DFT results

Task: estimate the DFT (PBEsol) result for Cs4Si3Te3 (Fmm2).
Answer: unit cell volume 1640 Å³, number of atoms in the cell 40 and volume per atom 41.00 Å³

Task: estimate the DFT (PBEsol) result for scandium aluminate (Pbcn).
Answer: unit cell volume 482.8 Å³, number of atoms in the cell 40 and volume per atom 12.07 Å³

Task: estimate the DFT (PBEsol) result for Mg3Zn5O8 (P3m1).
Answer: unit cell volume 189.8 Å³ and number of formula units Z 1

Task: estimate the hybrid DFT (HSE06) result for AgScSrTe3 (P21/m).
Answer: unit cell volume (12 atoms) 357.3 Å³ and volume per atom 29.77 Å³

Q: What does DFT (PBEsol) give for AlPt2V (Fm-3m)?
A: The unit cell volume (16 atoms) is 232.4 Å³ and the volume per atom is 14.52 Å³.

Q: What does r²SCAN+rVV10 give for Mg4(NO3)(OH)5F2 (P1)?
A: The unit cell volume is 225.2 Å³, the number of atoms in the cell is 20 and the volume per atom is 11.26 Å³.

Task: estimate the vdW-DF3-opt1 result for ZrSe (P4/nmm).
Answer: unit cell volume (4 atoms) 79.33 Å³

Q: What does DFT (r2SCAN) give for MoSn7Zn8Cu16S32 (I-4)?
A: The unit cell volume is 2522 Å³ and the number of formula units Z is 2.

Task: estimate the DFT (PBE) result for SnSi7C8 (Cm).
Answer: unit cell volume 356.9 Å³ and number of formula units Z 2

Q: What does SevenNet-0 (machine-learned potential) give for Fe3LaO4 (Pm-3n)?
A: The unit cell volume is 211.0 Å³ and the number of formula units Z is 2.

Q: What does DFT (PBEsol) give for SnCu4Sb (P4mm)?
A: The unit cell volume is 93.44 Å³ and the number of atoms in the cell is 6.

Task: estimate the DFT (r2SCAN) result for Cu3Rh2Sr2 (C2/m).
Answer: unit cell volume 277.8 Å³ and number of atoms in the cell 14

Q: What does DFT (LDA) give for CdZn7S8 (P3m1)?
A: The unit cell volume (16 atoms) is 313.0 Å³.

Q: What does PET-MAD-S 1.6 (machine-learned potential) give for In2S3 (C2/m)?
A: The unit cell volume (Z = 4) is 463.6 Å³.

Task: estimate the r²SCAN+rVV10 result for CaCs2Te2 (P-3m1).
Answer: unit cell volume (Z = 1) 218.0 Å³ and volume per atom 43.60 Å³

Task: estimate the DFT (r2SCAN) result for CoCr2Sc (Pmma).
Answer: unit cell volume 230.9 Å³ and number of atoms in the cell 16

Task: estimate the DFT (PBEsol) result for AlY2ScN4 (I-4).
Answer: unit cell volume 237.0 Å³ and number of formula units Z 2

Q: What does r²SCAN+rVV10 give for Y2Sb2Te3 (R-3m)?
A: The unit cell volume (hexagonal axes) is 696.3 Å³, the number of atoms in the cell is 21 and the volume per atom is 33.16 Å³.

Q: What does HSEsol give for Heusler AlTaNi2?
A: The unit cell volume is 204.3 Å³ and the number of atoms in the cell is 16.

Task: estimate the MACE-MPA-0 (machine-learned potential) result for bismuth oxyselenide (I4/mmm).
Answer: unit cell volume (10 atoms) 190.6 Å³

Q: What does DFT (r2SCAN) give for rock-salt ZrS (Fm-3m)?
A: The unit cell volume is 142.5 Å³, the number of formula units Z is 4 and the volume per atom is 17.82 Å³.

Task: estimate the HSE06+D3 result for BiLaOSe2 (P4/nmm).
Answer: unit cell volume 238.6 Å³, number of formula units Z 2 and volume per atom 23.86 Å³

Task: estimate the DFT (r2SCAN) result for Pa2ClF8 (C2/m).
Answer: unit cell volume 447.9 Å³, number of formula units Z 2 and volume per atom 20.36 Å³

Q: What does rigid-ion Morse (force field) give for Zn6GeO8 (Fm-3m)?
A: The unit cell volume is 582.1 Å³ and the number of formula units Z is 4.